First-principles data

compound; symmetry; system; theory; result
NaCu2AsSe4; I-42m; -; r2SCAN; "formation energy relative to the convex hull 47 meV per atom; cohesive energy per atom 3.11 eV atom⁻¹; crystal density 4.77 g/cm3"
Mg2Ag6B; Fm-3m; on the lattice of Mg2Pt6B; PBEsol; "electron-phonon coupling parameter 0.376; conduction-electron mean free path at 300 K 11.05 nm"
BeCdGe2P4; I-4; Li on Cd's site, in the growth that favours it most; r2SCAN with HSE06 band edges; "E_f(q = 0, EF = E_VBM) 1.16 eV; E_f(q = -1, EF = E_VBM) 1.20 eV"
monoclinic CoP₂; #14; -; revPBE; enthalpy of formation -0.51 eV atom⁻¹
orthorhombic SrCuScTe₂Se; #63; -; r2SCAN+rVV10; enthalpy of formation -1.44 eV atom⁻¹
rhombohedral Ta₄W; #166; ε = -4.5% along [11-20], all other strain components zero; AM05; mean density of states in a window of roughly ±0.2 eV centred on EF 1.018 states/eV per atom
cubic PdHfF₆; #225; -; r2SCAN; "palladium 4d occupation number per atom 8.2; band center ε_4d − E_VBM of occupied Pd states -1.06 eV; hafnium 5d occupation number per atom 1.4; band center ε_5d − E_VBM of occupied Hf states -4.19 eV; fluorine 2p occupation number per atom 5.6; band center ε_2p − E_VBM of occupied F states -3.30 eV"
orthorhombic BaSrSnS₄; #40; -; PBEsol; incompressibility 32 GPa